[MACE-MPA-0 (machine-learned potential)] CoCr₂Ge [F4̄3m, No. 216]: volume of the conventional unit cell = 189.4 Å³, number of atoms in the cell = 16
[r²SCAN+rVV10] AgCs₂TaTe₄ [Fddd, No. 70]: volume of the conventional unit cell (Z = 8) = 2577 Å³
[RPBE] cubic double perovskite AlNbO₆Sr₂: volume of the conventional unit cell = 496.4 Å³, number of formula units Z = 4
[PET-OMat-S (machine-learned potential)] Al₂Fe₃Ti [P4/mmm, No. 123]: volume of the conventional unit cell (Z = 1) = 73.74 Å³, volume per atom = 12.29 Å³
[r2SCAN meta-GGA] Ag5Au4Al [P4/m]: volume of the conventional unit cell = 170.8 Å³, number of atoms in the cell = 10, volume per atom = 17.08 Å³
[r2SCAN meta-GGA] Cd₃SeTe₅Zn₃ [P2/m, No. 10]: volume of the conventional unit cell (Z = 1) = 304.4 Å³
[PET-OMat-S (machine-learned potential)] Mg2ZnSTe2 [P3m1]: volume of the conventional unit cell = 175.7 Å³, number of atoms in the cell = 6
[HSE06 hybrid DFT] Li2Ta4O11 [R-3c]: volume of the conventional unit cell (hexagonal axes) = 1220 Å³, number of atoms in the cell = 102
[DFT (PBEsol)] Al₂CoO₈S [Cmmm, No. 65]: volume of the conventional unit cell = 202.8 Å³, number of atoms in the cell = 24
[DFT (PBEsol)] KLi2P [R3m]: volume of the conventional unit cell (hexagonal axes, Z = 3) = 276.6 Å³
[rev-vdW-DF2] CsCu₂I₃ [Cmcm, No. 63]: volume of the conventional unit cell = 822.5 Å³, number of formula units Z = 4
[r2SCAN meta-GGA] GaNb₂O₅ [P2₁/m, No. 11]: volume of the conventional unit cell (16 atoms) = 254.2 Å³, volume per atom = 15.89 Å³
[r2SCAN meta-GGA] CuFeMnRuTi₂ [P4/nmm, No. 129]: volume of the conventional unit cell = 649.9 Å³, number of formula units Z = 8, volume per atom = 13.54 Å³
[r²SCAN+rVV10] Br₂Cu₃O₄Tl₄ [P4/mmm, No. 123]: volume of the conventional unit cell (13 atoms) = 270.3 Å³
[r²SCAN+U] CuCoCrO4 [P4122]: volume of the conventional unit cell (Z = 4) = 271.0 Å³, volume per atom = 9.680 Å³
[PET-OMAD-S (machine-learned potential)] PdTa₆V₂ [Immm, No. 71]: volume of the conventional unit cell = 294.1 Å³, number of atoms in the cell = 18